* CaAs2O6 in #162: r2SCAN meta-GGA volume per atom 11 Å^3/atom